Simulation summary

Task: estimate the DFT (r2SCAN) result for TiOsGe in Ima2.
Answer: volume 15.0 Å³ per atom

Q: What does hybrid DFT (HSE06) give for Cd2Zn3S2Te3 in R3m?
A: The volume is 27.5 Å³ per atom.

Task: estimate the DFT (r2SCAN) result for LaPd2Si2 in I4/mmm.
Answer: bulk modulus 129 GPa

Task: estimate the MACE-MPA-0 (machine-learned potential) result for Ag6In in C2/m.
Answer: formation energy -0.04 eV per atom

Q: What does DFT (r2SCAN) give for the (121) surface of SmLuO3 in Pnma?
A: The surface energy is 1.32 J/m².

Q: What does HISS give for C18H16N2O4 in P-1 (P = 3 GPa) (remark: doubtful)?
A: The electron effective mass is 2.52 electron masses.

Q: What does DFT (r2SCAN) give for Zr6CrRu5 in Immm?
A: The magnetic moment is 0.16 μB per atom.

Task: estimate the rVV10 result for Si4H8N2S2 in C2/c.
Answer: hole mass (harmonic mean over directions) 4.717 m_e, shear modulus (Hill average) 5.48 GPa, Young's modulus (Hill average) 14.26 GPa and Poisson's ratio (Hill average) 0.302

Task: estimate the PET-OMat (a learned potential that was trained on PBE), at its own relaxed structure and not DFT's result for α-Pt2Si.
Answer: formation energy -0.71 eV per atom
In the lab, it shows a formation enthalpy of -213.4 kJ/mol, or -0.73719 eV/atom.

Task: estimate the DFT (PBEsol) result for NbTa3CN3 in P3m1.
Answer: lowest optical phonon at the zone centre (negative if imaginary) 99.56 cm⁻¹, resistivity from phonons at 300 K (in the basal plane) 15.00 μΩ cm, resistivity from phonons at 300 K (along c) 121.7 μΩ cm, electron-phonon coupling constant λ 0.238 and electrons' mean free path at 300 K 8.222 nm

Q: What does DFT (r2SCAN) give for Hf2NbSn in P4/mmm?
A: The reflectance (450 nm) is 50 %, the reflectance (550 nm) is 48 %, the reflectance (633 nm) is 49 % and the reflectance (650 nm) is 50 %.

Task: estimate the DFT (r2SCAN) result for SrRhGa3 in P63/mmc (remark: metallic, and in good metals electrons carry most of the heat).
Answer: bulk over shear modulus 2.13, longitudinal sound speed 4.29 km/s, transverse sound speed 2.30 km/s, mean sound speed 2.57 km/s, Debye temperature 282 K and minimum lattice thermal conductivity 0.67 W/(m K)